Calculated properties

formula  symmetry  system  theory  lowest q = 0 optical phonon frequency ν_opt (minus sign if imaginary) [cm^-1]
LiLaS2  R-3m  -  PBEsol  137.3
AgBiO2  C2/m  -  PBEsol  43.54
ordered SnS0.25Se0.25Te0.5  R-3m, No. 166  at 1.5 GPa  r2SCAN  -49.24
ZrCoNiSi2  I-4m2, No. 119  uniaxially strained by +2% along [001]  HSE06  165.4